Calculated properties

r2SCAN shifted to the HSE06 gap gives FrSr2IO6 (R3) a refractive index extrapolated to infinite wavelength of 1.77, an electronic dielectric constant of 3.15, an index of refraction at 589 nm of 1.80, a long-wavelength birefringence of 0.008, a birefringence Δn at 589 nm of 0.009 and an Abbe's number of 43.
DFT-HSE06 gives interstitial Cl in amorphous In$_{40}$O$_{60}$ (mean across sites) (remark: this method failed its lab check; a learned potential made the glass) an ε(+/0) − E$_v$ of 1.77 eV, an E$_c$ − ε(+/0) of 0.33 eV, an ε(0/-) − E$_v$ of 1.07 eV, an E$_c$ − ε(0/-) of 1.03 eV, an ε(+/-) − E$_v$ of 1.42 eV and an E$_c$ − ε(+/-) of 0.68 eV.
DFT-r2SCAN gives Cl$_4$EuLa$_3$O$_4$ (Pmm2) a net spin moment of 0.50 Bohr magnetons per atom.
DFT-r2SCAN gives Ge$_6$La$_2$Pt (C2/m) a N(E$_F$) of 0.22 per eV per atom.
DFT-r2SCAN gives CuI$_2$Na (P3m1) an average volume per atom of 30.7 Å³/atom.
r2SCAN+rVV10 predicts that amorphous Ge$_{35}$As$_{17}$Te$_{48}$ (remark: a learned potential made the glass; its conductivities tend to be high) has a Cahill-Pohl lower limit to the thermal conductivity at 300 K of 0.29 W/m-K, a Cahill-Pohl minimum thermal conductivity at high temperature of 0.29 W/m-K, a longitudinal acoustic (LA) sound velocity v$_{LA}$ of 2.46 km s⁻¹ and a shear sound velocity of 1.37 km s⁻¹.
r2SCAN+rVV10 gives CdCl$_6$K$_4$ (R$\bar{3}$c) a nearest-neighbour bond length d(Cd–Cl) of 2.64 Å and a nearest-neighbour bond length d(K–Cl) of 3.06 Å.
DFT-r2SCAN gives Cu$_3$MnPt$_2$ (Fddd) a DOS at the Fermi level (SOC included) of 0.35 per eV per atom and an atomization energy per atom with SOC of 4.47 eV atom⁻¹.
DFT-r2SCAN predicts that a neutral Al vacancy in Ti2AlC MAX phase (P63/mmc) (Al-rich) has a formation enthalpy of 3.04 eV.
DFT-r2SCAN predicts that Er3Fe4Ge4 (Immm) has a D$_{calc}$ of 8.89 g/cm3.
r2SCAN+rVV10 gives CaHfRb$_2$Te$_4$ (P2/m) a ΔE$_{hull}$ of 19 meV per atom, an energy of cohesion of 3.92 eV atom⁻¹, a D$_{calc}$ of 5.27 g/cm3 and a spin-orbit-corrected formation energy per atom of -1.342 eV atom⁻¹.
r2SCAN+U predicts that Ca$_3$O$_5$VYb (Cm) has a net spin moment of 0.00 Bohr magnetons per atom.